DFT results

orthorhombic In3Al2P3As2 [Imm2] by r²SCAN -> unit-cell volume 490.3 Å³, number of formula units Z 2
Cd4S2SeTe [I-4] by r²SCAN -> unit cell volume 455.4 Å³, number of formula units Z 2
monoclinic Ba4Pt2In3 [C2/m] by r²SCAN -> unit cell volume (Z = 2) 608.4 Å³
hexagonal Ca2Pb3As3O12Br [P6_3/m] by HISS -> unit cell volume (Z = 2) 652.8 Å³, volume per atom 15.54 Å³
tetra-auricupride (AuCu) by PBE -> unit cell volume (Z = 1) 30.01 Å³
Nb4CoZn [P4/mcc] by PBEsol -> volume of the unit cell 189.6 Å³, number of atoms in the cell 12
monoclinic PdPt3Ge4 [Pm] by r²SCAN -> cell volume (8 atoms) 131.0 Å³
monoclinic Nb2Ni [C2/m] by optPBE-vdW -> unit-cell volume (6 atoms) 94.19 Å³
tetragonal Mn2FeCoNi12 [I4/mmm] by MEAM (force field) -> cell volume 358.6 Å³, number of atoms in the cell 32
cubic Ba2AuSb [Fm-3m] by r²SCAN -> cell volume V 564.6 Å³, number of atoms in the cell 16
tetragonal Ba2Mg3MnCd4 [P4/nmm] by PBE -> unit cell volume (Z = 2) 579.0 Å³
monoclinic ZnAu2O4 [C2/m] by r²SCAN -> unit-cell volume 346.4 Å³, number of formula units Z 4